When NaTi2Cl6 (C2/m) is calculated with r²SCAN+U, the nearest-neighbour bond length d(Ti–Cl) is 2.46 Å and the nearest-neighbour bond length d(Na–Cl) is 2.79 Å. We ran r²SCAN+U on Cd<sub>2</sub>MnPaO<sub>6</sub> (#2) and found that its nearest-neighbour bond length d(Mn–O) is 1.94 Å, its nearest-neighbour bond length d(Pa–O) is 2.11 Å and its nearest-neighbour bond length d(Cd–O) is 2.16 Å. When SrYCu<sub>10</sub> (#47) is calculated with r2SCAN, the minimum Cu–Cu interatomic distance is 2.45 Å, the nearest-neighbour bond length d(Y–Cu) is 2.88 Å and the nearest-neighbour bond length d(Sr–Cu) is 2.99 Å. When Th<sub>4</sub>AsSe<sub>2</sub>S (#10) is calculated with r²SCAN+rVV10, the nearest-neighbour bond length d(Th–S) is 2.86 Å, the nearest-neighbour bond length d(Th–As) is 2.93 Å and the nearest-neighbour bond length d(Th–Se) is 2.96 Å.